At the DFT-r2SCAN level, a (1 0 0) slab of L12 Pt3Al (half a plane of Pt termination above PtAl) shows a vertical relaxation of surface platinum (negative towards the centre of the slab) of -0.34 Å. According to DFT-PBEsol, Hf3RuGa2 intermetallic (space group No. 123) has a N(E) within ~0.2 eV of E_F of 0.725 states/eV per atom, a Drude plasma energy ħω_p averaged over directions of 4.016 eV, a basal-plane Drude plasma energy ħω_p of 4.142 eV, a ħω_p,c of 3.753 eV, an orientation-averaged ρλ product of 12.75 10⁻¹⁶ Ω m² and a product of resistivity and electron mean free path in the ab plane of 12.04 10⁻¹⁶ Ω m². According to DFT-r2SCAN, TaCrSi (space group Pnma) has a Drude plasma energy ħΩ_p of 1.47 eV, a root-mean-square Fermi velocity of 2.37 ×10⁵ m/s, a λ × ρ_0 of 56.9 ×10⁻¹⁶ Ω m², a ħω_p,min of 1.39 eV, a largest principal plasma frequency of 1.59 eV and a resistivity scaling figure of merit ρλ for the best axis of 51.7 ×10⁻¹⁶ Ω m². According to r2SCAN+rVV10, sodium lithium thallium bromide (NaLiTlBr3) (space group No. 11) has a ΔE_f of -1.5 eV per atom. At the r2SCAN+U level, barium cobalt oxide (Ba3Co10O17) (space group No. 166) shows a calculated bandgap of 0.0 eV. At the DFT-r2SCAN level, barium strontium arsenide (Ba2SrAs2) (space group No. 164) (+0.75% isotropic strain within the (0001) plane) shows a softest optical mode frequency at q = 0 (negative if unstable) of 70.72 cm^-1. At the GW (G0W0@r2SCAN) level, hexagonal barium iodide shows a calculated bandgap of 5.0 eV. At the DFT-r2SCAN level, Th2Re2Si2C (space group No. 12) shows a thorium 6d density of states at the Fermi energy per eV per thorium atom of 0.33, a thorium 5f density of states at the Fermi energy per eV per thorium atom of 0.12, a rhenium 5d density of states at the Fermi energy per eV per rhenium atom of 0.32, a silicon 3p density of states at the Fermi energy per eV per silicon atom of 0.084 and a carbon 2p density of states at the Fermi energy per eV per carbon atom of 0.052. At the DFT-HSE06 level, Ti2Au intermetallic (space group No. 139) shows a calculated bandgap of 0.0 eV. According to DFT-HSE06, EuP2O4I (space group No. 123) (remark: without LO-TO splitting) has a highest optical phonon frequency at Γ of 546 cm^-1. According to DFT-HSE06, cerium protactinium oxide (CePaO4) (space group No. 141) has a size of the largest magnetic moment inside any cerium atomic sphere of 0.92 μB. According to r2SCAN+U, magnesium chromium oxide (Mg2Cr2O7) (space group No. 12) has an elastic stiffness C44 of 67.8 GPa, an elastic stiffness C55 of 64.9 GPa, an elastic stiffness C66 of 51.8 GPa, an elastic stiffness C15 of -2.6 GPa, an elastic stiffness C25 of 13.9 GPa and an elastic stiffness C35 of -3.3 GPa.